Simulation summary

HSE06, on the structure from r2SCAN+U, of the electrons alone, at long wavelengths predicts that monoclinic calcium titanium fluoride (CaTiF5) (C2/c) has a birefringence of 0.025 and a refractive index of 1.445.